Simulation summary

Magnéli phase V5O9 (space group P-1); PBEsol; unit cell volume (Z = 2): 274.4 Å³
Mo8 V1 (space group No. 139); PBEsol; cell volume (Z = 2): 270.9 Å³
I3 La2 Li1 (space group No. 139); r2SCAN+rVV10; cell volume V (12 atoms): 381.5 Å³
Pb2HfNbO6 (space group Fm-3m); r²SCAN; unit cell volume: 549.9 Å³; number of atoms in the cell: 40
La3 O6 Sc1 (space group No. 146); SevenNet-l3i5 (machine-learned potential); cell volume V (hexagonal axes): 479.6 Å³; number of atoms in the cell: 30; volume per atom: 15.99 Å³
manganese(III) arsenate (space group No. 63); PBE; unit cell volume (Z = 4): 291.3 Å³
Co1 Fe4 (space group No. 166); EAM (force field); unit cell volume (hexagonal axes): 173.8 Å³; number of atoms in the cell: 15; volume per atom: 11.59 Å³
titanium(II) hydride (space group No. 166); vdW-DF3-opt2; unit cell volume (hexagonal axes): 63.81 Å³; number of atoms in the cell: 9
Al2 Ga1 In1 P4 (space group No. 8); PBEsol; conventional cell volume (16 atoms): 344.0 Å³
Mg2LuAg (space group F-43m); PET-OMAD-S (machine-learned potential); volume of the unit cell (Z = 4): 336.1 Å³
NdVO4 (space group I41/amd); r2SCAN+rVV10; unit cell volume (Z = 4): 345.6 Å³
Ni2 Ti4 Zn5 (space group No. 10); r²SCAN; unit-cell volume: 159.1 Å³; number of formula units Z: 1